compound, symmetry, system, theory, remark, result
monoclinic CsSnCl3, P21/c, -, r2SCAN+rVV10, -, vibrational free energy (50 K) 19 meV/atom; vibrational free energy (100 K) 10 meV/atom; vibrational free energy (200 K) -21 meV/atom; vibrational free energy (298 K) -64 meV/atom; vibrational free energy (600 K) -238 meV/atom; vibrational free energy (1000 K) -530 meV/atom
monoclinic K3AcPu2O9, No. 5, -, r2SCAN+U, -, "sizes of spin moments (with spin-orbit coupling, Pu) 1.84 μB"
hexagonal Zr3PtPd2Al3, No. 189, -, DFT-PBEsol, without LO-TO splitting, highest zone-center phonon frequency 332 cm-1
Sc3Rh2In4, P-6, -, DFT (r2SCAN), -, mean Bader charge (Sc) 1.52 e; mean Bader charge (Rh) -1.52 e; mean Bader charge (In) -0.38 e
P63/mmc Ti(10-11) on P63/mmc Ru(10-10), -, -, r2SCAN+rVV10, -, work of separation 6.09 J/m²; shortest distance across 2.42 Å; contact potential -0.671 eV
monoclinic Ba4YU3O12, No. 12, -, r2SCAN+U, -, energy above hull 17 meV/atom; density 7.51 g/cm³
zinc blende AlAs, -, "migration of the Se(As)–Vac(As) pair, q=+2", DFT (r2SCAN), "The guest and the vacancy have formal charges of one sign, so they may repel, and be kept together only by the definition", migration barrier (in all three dimensions) 2.39 eV; top of the highest hop in which the guest moves 2.13 eV
monoclinic BaSrTiSe4, No. 11, -, PBE0+SOC, -, volume 30.6 Å³/atom
triclinic Li2AgMnBr6, No. 1, -, r2SCAN+U+rVV10, -, plasma frequency 1.02 eV; rms Fermi velocity 2.28 ×10⁵ m/s; resistivity times mean free path 116 ×10⁻¹⁶ Ω m²; lowest plasma frequency 0.88 eV; highest plasma frequency 1.15 eV; resistivity times mean free path along best axis 91.0 ×10⁻¹⁶ Ω m²
Y3Cu2In, P4/mmm, -, DFT (r2SCAN), -, reflectance (450 nm) 47 %; reflectance (550 nm) 45 %; reflectance (633 nm) 47 %; reflectance (650 nm) 47 %
M-type LuTaO4, C2/c, "interstitial O, in the growth that favours it most", r2SCAN with HSE06 band edges, further charges may be stable, formation energy with Fermi level at valence band top (charge +2) 1.47 eV; formation energy with Fermi level at valence band top (charge +1) 1.95 eV; formation energy with Fermi level at valence band top (charge 0) 2.83 eV; formation energy with Fermi level at valence band top (charge -1) 5.67 eV; formation energy with Fermi level at valence band top (charge -2) 8.43 eV
rhombohedral SnV6O12, No. 148, -, DFT (r2SCAN), the magnetic order is undecided, largest atomic moment 1.33 μB; magnetisation 0.61 T; size of the spin polarisation at Fermi level 100 %
hexagonal YMn4B, No. 191, -, DFT (r2SCAN), -, mean interband ε2 from 800 to 2500 nm 34
cubic ordered BaTa0.5Nb0.5O3, No. 225, -, DFT (r2SCAN), -, absorption of a small sphere in water (400 to 700 nm) 14 μm²/μm³; absorption of a small sphere in water (700 to 1350 nm) 46 μm²/μm³
tetragonal Sr2ZnSn2OS6, No. 113, -, HSEsol, -, volume 24.2 Å³/atom
amorphous Sb33Ge5Te62, -, -, r2SCAN+rVV10, a learned potential made the glass, density 5.796 g/cm³; Young's modulus 21.688 GPa; mean coordination 2.620; mean bond length 2.870 Å; formation energy 0.008 eV/atom
trigonal Gd2SnI2, No. 164, calculated at 300 K, r2SCAN+rVV10, -, median free path (heat carriers) 33 nm; median speed (heat carriers) 1.4 km/s; median lifetime (heat carriers) 23 ps
orthorhombic Al3BAs2P2, No. 42, -, HISS, -, calculated band gap 1.90 eV
orthorhombic ordered YGa0.75Al0.25, No. 25, -, DFT (r2SCAN), -, shear modulus 46.5 GPa; Young's modulus 114 GPa; Poisson ratio 0.23; density 5.06 g/cm³; hydrostatic bulk modulus 70.1 GPa; universal anisotropy index 0.47
Cs2AgCaBr5, Cmc21, -, r2SCAN+rVV10 shifted to the HSE06 gap, -, refractive index at long wavelengths 1.76; electronic permittivity 3.09; refractive index at 589 nm 1.79; birefringence at long wavelengths 0.019; birefringence at 589 nm 0.023; Abbe number 33
orthorhombic IrRh(110), No. 59, film thickness 11.0 Å, SevenNet-l3i5 (machine-learned potential), -, surface energy 1.89 J/m2
tetragonal Ca2CuZn4Ge3, No. 115, -, r2SCAN+SOC, -, calculated band gap 0.00 eV
hexagonal DyMgAg, No. 189, -, DFT (r2SCAN), -, absorption of a small sphere in water (400 to 700 nm) 24 μm²/μm³; absorption of a small sphere in water (700 to 1350 nm) 5.4 μm²/μm³
monoclinic ordered La3IrTe1.5Se0.5(001), No. 12, terminated by Se over La, r2SCAN+rVV10, -, work function 4.33 eV